formula & space group & system & method & remark & result \\
\hline
tetragonal Mg$_{2}$ZnO$_{3}$ & I4/mmm & - & PBE0@PBE & - & computed bandgap energy 5.0 eV \\
monoclinic MoWPt$_{4}$NiSi$_{5}$ & Pm & - & LAK & doubtful: it includes the strain energy of another functional's geometry & Mo$_{2}$Pt$_{4}$NiSi$_{5}$–W$_{2}$Pt$_{4}$NiSi$_{5}$ mixing energy (Pm endmembers as reference) -3.896 meV per atom \\
trigonal Al$_{2}$PAs & P3m1 & (0001)-plane biaxial strain: +3.6% & PET-MAD-S 1.6 (machine-learned potential) & - & mean atomic volume 23 Å^3/atom \\
orthorhombic Y$_{2}$Al & Pnma & - & r²SCAN, from the Fermi surface & - & average unscreened plasma frequency 2.34 eV \\